Calculated properties

tetragonal rhodium germanide (Rh5Ge7) (I4mm, no. 107); DFT-r2SCAN; bulk modulus K 159 GPa